Task: estimate the PBE+U result for potassium iron titanium oxide (KFeTi₃O₈) [Cm].
Answer: cell volume V 314.1 Å³ and number of atoms in the cell 26

Task: estimate the SevenNet-0 (machine-learned potential) result for the Rh-Pt compound Rh₅Pt [Cmmm].
Answer: unit cell volume (Z = 2) 173.9 Å³

Q: What does DFT (PBEsol) give for cadmium zinc selenide (Cd₃Zn₄Se₇) [R3]?
A: The unit-cell volume (hexagonal axes, Z = 3) is 1035 Å³.

Q: What does SOGGA give for cesium lithium platinum fluoride (CsLiPtF₆) [P312]?
A: The cell volume V (Z = 1) is 158.8 Å³.

Task: estimate the PET-OMat-S (machine-learned potential) result for the Mn-Ga compound Mn₃Ga [Pm3̄m].
Answer: cell volume 48.43 Å³ and number of atoms in the cell 4

Q: What does DFT (PBEsol) give for Ti2TaCo6Al3 [Pmm2]?
A: The unit cell volume is 148.6 Å³ and the number of formula units Z is 1.

Task: estimate the DFT (r2SCAN) result for the La-Ta-Ru compound LaTa₂Ru₃ [P4/mmm].
Answer: unit cell volume (6 atoms) 107.6 Å³ and volume per atom 17.93 Å³

Q: What does optPBE-vdW give for the Y-Pd-Ag compound Y₂PdAg [P4/mmm]?
A: The unit-cell volume (4 atoms) is 91.89 Å³.